LaAl3(BO3)4 [R32], p-type carriers; r²SCAN+SOC; peak τ-scaled power factor σS²/τ at 300 K 4.9 ×10¹⁰ W/(m K² s); peak τ-scaled power factor σS²/τ at 600 K 7.0 ×10¹⁰ W/(m K² s); peak τ-scaled power factor σS²/τ at 900 K 7.4 ×10¹⁰ W/(m K² s)
Pb2ZrTiO6 [Cm], electron carriers; r²SCAN+SOC; peak τ-scaled power factor σS²/τ at 300 K 10 ×10¹⁰ W/(m K² s); peak τ-scaled power factor σS²/τ at 600 K 28 ×10¹⁰ W/(m K² s); peak τ-scaled power factor σS²/τ at 900 K 39 ×10¹⁰ W/(m K² s)
AgHg2AlTe4 [I-42m], p-type carriers; r²SCAN+SOC (remark: The undoped crystal's own electrons and holes change the coefficient by 10 μV/K or more up to 10¹⁸ per cm³ at 600 K and up to 10¹⁹ at 900 K, and the second set's often at heavier doping and lower temperature too. Those values, of which some even have their sign reversed, hang on the gap, and on giving electrons and holes the same relaxation time. r2SCAN usually makes a gap too narrow. HSE06 gives these bands a gap of 0.74 eV); peak τ-scaled power factor σS²/τ at 300 K 5.9 ×10¹⁰ W/(m K² s); peak τ-scaled power factor σS²/τ at 600 K 18 ×10¹⁰ W/(m K² s); peak τ-scaled power factor σS²/τ at 900 K 32 ×10¹⁰ W/(m K² s)
monoclinic Li2ZrO3 [C2/c], electrons; r²SCAN+SOC; maximum power factor divided by relaxation time at 300 K with a Seebeck coefficient magnitude of at least 100 μV/K 5.0 ×10¹⁰ W/(m K² s)
TlC6OF5 [P-1], p-type carriers; r²SCAN+SOC (remark: The holes are so heavy that they may hop rather than move in bands, which the calculation assumes); peak τ-scaled power factor σS²/τ at 300 K 3.8 ×10¹⁰ W/(m K² s); peak τ-scaled power factor σS²/τ at 600 K 3.8 ×10¹⁰ W/(m K² s); peak τ-scaled power factor σS²/τ at 900 K 3.5 ×10¹⁰ W/(m K² s)
HfZrO4 [I41/a], p-type carriers; HSE06+SOC; peak τ-scaled power factor σS²/τ at 300 K 53 ×10¹⁰ W/(m K² s); peak τ-scaled power factor σS²/τ at 600 K 87 ×10¹⁰ W/(m K² s); peak τ-scaled power factor σS²/τ at 900 K 100 ×10¹⁰ W/(m K² s)
BiCuSnS4 [Imma], p-type carriers; r²SCAN+SOC (remark: The undoped crystal's own electrons and holes change the coefficient by 10 μV/K or more up to 10²⁰ per cm³ at 300 K, up to 10²⁰ at 600 K and up to 10²¹ at 900 K, and the second set's often at heavier doping and lower temperature too. Those values, of which some even have their sign reversed, hang on the overlap, and on giving electrons and holes the same relaxation time. r2SCAN can close a real gap. HSE06 gives these bands a gap of 0.29 eV); peak τ-scaled power factor σS²/τ at 300 K 15 ×10¹⁰ W/(m K² s); peak τ-scaled power factor σS²/τ at 600 K 23 ×10¹⁰ W/(m K² s); peak τ-scaled power factor σS²/τ at 900 K 22 ×10¹⁰ W/(m K² s)
wurtzite GeSi [P63mc], electron carriers; HSE06+SOC; peak τ-scaled power factor σS²/τ at 300 K 56 ×10¹⁰ W/(m K² s); peak τ-scaled power factor σS²/τ at 600 K 130 ×10¹⁰ W/(m K² s); peak τ-scaled power factor σS²/τ at 900 K 200 ×10¹⁰ W/(m K² s)
Sr3MgSb2O9 [P-3m1], electrons; HSE06+SOC; peak τ-scaled power factor σS²/τ at 300 K 2.3 ×10¹⁰ W/(m K² s); peak τ-scaled power factor σS²/τ at 600 K 6.3 ×10¹⁰ W/(m K² s); peak τ-scaled power factor σS²/τ at 900 K 11 ×10¹⁰ W/(m K² s)
Ba2Ag2HfSe5 [C2/m], p-type carriers; HSE06+SOC; peak τ-scaled power factor σS²/τ at 600 K 8.5 ×10¹⁰ W/(m K² s); peak τ-scaled power factor σS²/τ at 900 K 16 ×10¹⁰ W/(m K² s)
RbLiCrO4 [P31c], electron carriers; HSE06+SOC (remark: The electrons are so heavy that they may hop rather than move in bands, which the calculation assumes); peak τ-scaled power factor σS²/τ at 300 K 12 ×10¹⁰ W/(m K² s); peak τ-scaled power factor σS²/τ at 600 K 12 ×10¹⁰ W/(m K² s); peak τ-scaled power factor σS²/τ at 900 K 9.9 ×10¹⁰ W/(m K² s)
MgMoO4 [Cmcm], holes; HSE06+SOC; peak τ-scaled power factor σS²/τ at 300 K 7.0 ×10¹⁰ W/(m K² s); peak τ-scaled power factor σS²/τ at 600 K 19 ×10¹⁰ W/(m K² s); peak τ-scaled power factor σS²/τ at 900 K 28 ×10¹⁰ W/(m K² s)
Zn3InAlSe6 [R3], electron carriers; HSE06+SOC; peak τ-scaled power factor σS²/τ at 300 K 1.7 ×10¹⁰ W/(m K² s); peak τ-scaled power factor σS²/τ at 600 K 4.5 ×10¹⁰ W/(m K² s); peak τ-scaled power factor σS²/τ at 900 K 8.0 ×10¹⁰ W/(m K² s)
CaGe4O9 [C2], holes; HSE06+SOC (remark: The holes are so heavy that they may hop rather than move in bands, which the calculation assumes); peak τ-scaled power factor σS²/τ at 300 K 17 ×10¹⁰ W/(m K² s); peak τ-scaled power factor σS²/τ at 600 K 16 ×10¹⁰ W/(m K² s); peak τ-scaled power factor σS²/τ at 900 K 16 ×10¹⁰ W/(m K² s)
BiAsSe3 [R3m], electron carriers; HSE06+SOC; peak τ-scaled power factor σS²/τ at 300 K 3.3 ×10¹⁰ W/(m K² s); peak τ-scaled power factor σS²/τ at 600 K 12 ×10¹⁰ W/(m K² s); peak τ-scaled power factor σS²/τ at 900 K 31 ×10¹⁰ W/(m K² s)
Ga3AsS3 [Cm], electrons; HSE06+SOC; maximum power factor divided by relaxation time at 300 K with a Seebeck coefficient magnitude of at least 100 μV/K 2.2 ×10¹⁰ W/(m K² s); maximum power factor divided by relaxation time at 600 K with a Seebeck coefficient magnitude of at least 100 μV/K 13 ×10¹⁰ W/(m K² s); maximum power factor divided by relaxation time at 900 K with a Seebeck coefficient magnitude of at least 100 μV/K 31 ×10¹⁰ W/(m K² s)